First-principles data

Bi₃InS₆ (R3m, rhombohedral) was studied in derived from AMSET without the carriers' screening of phonons (r²SCAN's bands fitted to HSE06's, with spin-orbit coupling), and from the phonons' Boltzmann equation (r²SCAN+rVV10), where its maximum p-type thermoelectric figure of merit at 600 K (κ_L scaled from 300 K) equals 0.156.
CaCd₂Sb₂ (P3̄m1, trigonal) (temperature: 300) was studied in derived from AMSET without the carriers' screening of phonons (r²SCAN's bands fitted to HSE06's, with spin-orbit coupling), and from the phonons' Boltzmann equation (r²SCAN+rVV10), where its maximum p-type thermoelectric figure of merit at 600 K (κ_L scaled from 300 K) equals 0.63.
chalcopyrite CuGaS₂ was studied in derived from AMSET without the carriers' screening of phonons (r²SCAN's bands fitted to HSE06's, with spin-orbit coupling), and from the phonons' Boltzmann equation (r²SCAN), where its maximum p-type thermoelectric figure of merit at 600 K (κ_L scaled from 300 K) equals 0.243.
Na₂ZnSiO₄ (Pc, monoclinic) was studied in derived from AMSET without the carriers' screening of phonons (r²SCAN's bands fitted to HSE06's, with spin-orbit coupling), and from the phonons' Boltzmann equation (r²SCAN), where its maximum p-type thermoelectric figure of merit at 600 K (κ_L scaled from 300 K) equals 0.0276.
Within derived from AMSET without the carriers' screening of phonons (r²SCAN's bands fitted to HSE06's, with spin-orbit coupling), and from the phonons' Boltzmann equation (r²SCAN), In₄S₃ (C2/m, monoclinic) (temperature: 300) is found to have a maximum p-type thermoelectric figure of merit at 600 K (κ_L scaled from 300 K) of 0.32.